DFT results

At the r2SCAN level, Sr₂NiSi (space group P6₃/mmc) shows a ρ of 3.56 g/cm3, an energy above the convex hull of competing phases of 45 meV per atom, an energy of cohesion of 3.60 eV atom⁻¹ and a total DOS at the Fermi energy of 1.00 per eV per atom.